{"formula": "a-Si-Al-O (cation ratio Si:Al = 77:23)", "xc": "r2SCAN+rVV10", "remark": "a learned potential made the glass; the cells have voids", "vibrational specific heat (harmonic, T = 100 K) [kJ/(kg K)]": 0.262, "vibrational specific heat (harmonic, T = 150 K) [kJ/(kg K)]": 0.416, "vibrational specific heat (harmonic, T = 200 K) [kJ/(kg K)]": 0.546, "vibrational specific heat (harmonic, T = 250 K) [kJ/(kg K)]": 0.655, "vibrational specific heat (harmonic, T = 300 K) [kJ/(kg K)]": 0.747, "vibrational specific heat (harmonic, T = 400 K) [kJ/(kg K)]": 0.885}
{"formula": "Zn4Sn2O7(O3)", "sg": "Imm2", "xc": "DFT-r2SCAN", "formation energy per atom [eV/atom]": -1.21}